Within r2SCAN shifted to the HSE06 gap, Ac6NpO12 (R-3) is found to have a refractive index perpendicular to the c axis at 589 nm of 2.03 and a refractive index along the c axis at 589 nm of 1.99.

Within r2SCAN+rVV10, melt-quenched amorphous Si0.85Mg0.15O0.74N0.74 (remark: a learned potential made the glass) is found to have a density of 2.77 g/cm^3.

Within DFT (r2SCAN), a neutral Al-on-Nb antisite in Ti2NbAl3 (Cmmm) (36-atom cell) is found to have an average outward displacement of the defect's nearest neighbors of -0.025 Å and a greatest distance moved by any host atom of 0.069 Å.

Within r2SCAN+rVV10, orthorhombic Na5Br4Cl (#71) is found to have a splitting of the top two valence bands of 0.03 eV.

hexagonal TiMn2 (#194) was studied in PBE0, where its total magnetic moment per atom equals 0.01 Bohr magnetons per atom.

Within r2SCAN+rVV10, K2PbCl8 (C2/m) is found to have a K 3p PDOS per atom integrated over occupied states of 6.0, a potassium 3p band centre (filled states only, valence band top at zero) of -11.50 eV, a Pb 6s PDOS per atom integrated over occupied states of 1.3, a lead 6s band centre (filled states only, valence band top at zero) of -7.85 eV, a Pb 6p PDOS per atom integrated over occupied states of 1.6 and a Cl 3p PDOS per atom integrated over occupied states of 5.4.

Within r2SCAN+U, rhombohedral YNi2SbO6 (#146) (T = 300 K) is found to have a κL along a in a single 100 nm grain of 5.0 W/(m K), an intragranular κ_lat along the b axis (grain size 100 nm) of 5.0 W/(m K) and a c-axis κph within one 100 nm crystallite of 4.9 W/(m K).

Within r2SCAN-L, hexagonal Pt5Al (#189) is found to have a formation energy from the elements of -0.36 eV atom⁻¹.

Within hybrid DFT (HSE06), monoclinic LaAlGe2O7 (#14) is found to have a theoretical energy gap of 5.34 eV.

Ni2PtZn4 (I4/mmm) was studied in DFT (r2SCAN), where its intraband plasma frequency equals 4.58 eV, its Fermi-surface rms average of vF equals 5.68 ×10⁵ m/s, its ρ0 × λ equals 15.3 ×10⁻¹⁶ Ω m², its min. plasma freq. equals 3.82 eV, its largest intraband plasma frequency equals 5.81 eV and its ρλ product along the best axis equals 9.91 ×10⁻¹⁶ Ω m².

Na3PaNb2N6 (C2/m) was studied in DFT (r2SCAN), where its electron DOS effective mass equals 1.5 m₀, its effective density of states at the conduction band edge at 300 K equals 4.7e+19 cm⁻³, its energy separation between the two lowest conduction bands equals 0.14 eV, its effective hole mass equals 1.4 m₀, its density-of-states mass md* for holes equals 2.4 m₀ and its VB effective density of states at 300 K equals 9.2e+19 cm⁻³.

scheelite-type yttrium chromate(V) was studied in GW (G0W0 from r2SCAN), where its Z(VBM) equals 0.70 and its quasiparticle renormalization factor Z at the CBM equals 0.70.